Calculated properties

crystal	symmetry	case	method	remark	result
BaNi(SeO3)2	C2/c	-	r2SCAN+U	-	root-mean-square displacement of selenium atoms along a at 298 K 0.113 angstrom; RMS atomic displacement (Se, b axis, 298 K) 0.093 angstrom; root mean square atomic displacement (Se, ∥ c, 298 K) 0.092 angstrom; root-mean-square displacement of oxygen atoms along a at 298 K 0.147 angstrom; RMS atomic displacement (O, b axis, 298 K) 0.123 angstrom; root mean square atomic displacement (O, ∥ c, 298 K) 0.116 angstrom
CaHfRuO6	P-31c	-	r2SCAN	-	(ρλ)_max (worst transport axis) 73.9 ×10⁻¹⁶ Ω m²; current spin polarization 100 %
ordered Hg0.25Cd0.75S	P-43m	Cd vacancy	HSE06	further charges may be stable	(4+/2+) defect level above the top of the valence band 0.36 eV; (4+/2+) defect level below the bottom of the conduction band 1.30 eV; (2+/0) defect level above the top of the valence band 0.67 eV; (2+/0) defect level below the bottom of the conduction band 0.99 eV; (0/2−) defect level above the top of the valence band 1.04 eV; (0/2−) defect level below the bottom of the conduction band 0.62 eV
lithium gold gallium selenide LiAuGa2Se4	I-4	-	r2SCAN	-	valence-band separation E_v1 − E_v2 0.01 eV
ordered CdGeAs1.5P0.5	C2	-	r2SCAN+rVV10	-	mass density 5.37 g/cm³; ΔE vs. competing phases 2 meV atom⁻¹; cohesive energy 3.08 eV/atom
C22H8F8	P-1	-	r2SCAN+rVV10	-	avg. Bader vol. (C) 9.6 Å^3; avg. Bader vol. (H) 6.4 Å^3; avg. Bader vol. (F) 14.7 Å^3
ScZrCu2 intermetallic	Pm	-	r2SCAN	-	mean atomic volume 17 Å^3/atom
magnesium indium vanadium nitride Mg2InVN4	Pmn21	-	r2SCAN	-	maximum longitudinal piezoelectric stress coefficient 1.10 C/m2; effective d_33 along the optimum direction 8.8 pC/N; largest piezoelectric shear constant d 10.8 pC/N; magnitude of the hydrostatic piezoelectric strain constant 1.0 pC/N; maximum longitudinal piezoelectric voltage coefficient g_33* 67.1 mV m/N; (k_t²)_max 4.6 %
FeCl2·2H2O	C2/m	(110) surface, ending in H over ClO	r2SCAN+U+rVV10	-	shift of the outer H atoms toward the vacuum, relative to the slab midplane -0.28 angstrom
barium gold gallium germanide Ba2Au6GaGe	Immm	-	r2SCAN	-	reflectivity at 450 nm 40 %; reflectivity at 550 nm 50 %; reflectivity at 633 nm 56 %; reflectivity at 650 nm 56 %
Mg2CuIn	P63/mmc	-	r2SCAN	-	electric field gradient (EFG) V_zz at magnesium nuclei -0.43 ×10²¹ V/m²; Mg quadrupolar asymmetry parameter η_Q 0.00; absolute value of eQV_zz/h at the magnesium nucleus 2.05 MHz; highest nuclear quadrupole resonance frequency of magnesium 0.614 MHz; electric field gradient (EFG) V_zz at copper nuclei 0.77 ×10²¹ V/m²; Cu quadrupolar asymmetry parameter η_Q 0.00
Sr2Ca2Sb2O	I4/mmm	-	HSE06	-	optical permittivity ε_opt 7.19; refraction index 2.68; birefringence 0.102; sub-bandgap reflectance 0.209; α_el 30.8 Å³ per formula unit